{"compound": "NpBr3", "space_group": "P6_3/m", "method": "r2SCAN+rVV10", "remark": "without LO-TO splitting", "highest phonon wavenumber at q = 0 (without LO–TO splitting) [1/cm]": 166}
{"compound": "cubic ZrBaO3", "space_group": "Pm-3m", "system": "uniaxial strain ∥ [001]: -2%", "method": "B3PW91", "theoretical VBM–CBM gap [eV]": 4.83, "measured": "unstrained ZrBaO3 (cubic perovskite, Pm-3m): band gap 5.3 eV"}
{"compound": "Zr2Rb3I7", "space_group": "Amm2", "method": "r2SCAN+rVV10", "volume [Å³/atom]": 42.5}
{"compound": "Pt4Mn", "space_group": "I4/m", "method": "DFT (r2SCAN)", "K0 [GPa]": 227}
{"compound": "Mn3W13", "space_group": "Amm2", "method": "DFT (r2SCAN)", "electron occupation of the 5d subshell per tungsten atom": 5.0, "barycentre of the filled part of the W 5d band referenced to the Fermi energy [eV]": -2.96, "electron occupation of the 3d subshell per manganese atom": 5.7, "barycentre of the filled part of the Mn 3d band referenced to the Fermi energy [eV]": -2.32}
{"compound": "Ni2MoTa3N", "space_group": "Fd-3m", "method": "DFT (r2SCAN)", "mass density [g/cm3]": 13.69, "energy relative to the most stable decomposition products [meV per atom]": 3, "atomisation energy per atom [eV atom⁻¹]": 6.84, "total density of states (TDOS) at EF [per eV per atom]": 0.24}
{"compound": "Ga8RuZr2", "space_group": "P4/mmm", "method": "DFT (r2SCAN)", "shortest Ru–Ga distance [Å]": 2.48, "NN Ga–Ga separation [Å]": 2.73, "shortest Zr–Ga distance [Å]": 2.90}
{"compound": "ZrNi on H-terminated diamond(001)", "method": "r2SCAN with HSE06 band edges", "remark": "this method failed its lab check", "Schottky barrier Φn [eV]": 4.05, "Schottky barrier Φp [eV]": 1.25}